Computed values

## Ca₄Au₂Ge (R3̄m)
r2SCAN results
conventional cell volume (hexagonal axes, Z = 3): 559.0 Å³

## AlGaSe₂ (Cm)
LDA results
unit-cell volume: 568.9 Å³
number of formula units Z: 6

## rock-salt germanium selenide
PBE results
volume of the unit cell: 180.8 Å³
number of formula units Z: 4
volume per atom: 22.61 Å³

## TlTbIn2Cl6 (R3)
r²SCAN+rVV10 results
cell volume V (hexagonal axes): 907.5 Å³
number of formula units Z: 3

## VBe₈Si₇As₁₂P₄ (P1)
r2SCAN results
unit-cell volume: 591.7 Å³
number of atoms in the cell: 32
volume per atom: 18.49 Å³

## Cd₅ZnS₄TeSe (Pm)
Stillinger-Weber (force field) results
unit cell volume (Z = 1): 309.7 Å³
volume per atom: 25.81 Å³

## K₁₀Pt₅Cl₂₄ (P4/mmm)
HSEsol results
unit cell volume (Z = 1): 1127 Å³

## germanium dioxide (P6₃/mmc)
rigid-ion Morse (force field) results
cell volume V: 249.6 Å³
number of atoms in the cell: 12
volume per atom: 20.80 Å³

## LiAgPb₂I₆ (R3)
r2SCAN results
volume of the unit cell (hexagonal axes): 1147 Å³
number of atoms in the cell: 30

## C₃₂H₃₀Cl₄N₄O₄ (P1̄)
r²SCAN+rVV10 results
cell volume V: 771.1 Å³
number of atoms in the cell: 74

## La2CoCuSb4 (P-4m2)
MACE-MPA-0 (machine-learned potential) results
unit cell volume (Z = 1): 199.7 Å³

## bilayer ruthenate Ca₃Ru₂O₇
r2SCAN results
volume of the unit cell (Z = 4): 579.8 Å³

## Mg₂CdTeSe₂ (Cc)
SevenNet-0 (machine-learned potential) results
unit cell volume: 719.8 Å³
number of formula units Z: 4

## EuGa₂O(BO₃)₂ (C2)
r2SCAN results
unit-cell volume (24 atoms): 340.3 Å³
volume per atom: 14.18 Å³

## Mn2HgSeTe2 (Cm)
HSE06 results
remark: not the ground state
conventional cell volume: 376.0 Å³
number of atoms in the cell: 12

## SiGeO₄ (I4̄)
PBEsol results
unit cell volume: 184.4 Å³
number of formula units Z: 2
volume per atom: 15.37 Å³